compound & symmetry & functional & unit-cell volume [Å³] & number of formula units Z & volume per atom [Å³] \\
\hline
I6 Mg2 Zn1 & C2/m, No. 12 & vdW-DF-C09 & 588.5 & 2 & 32.69 \\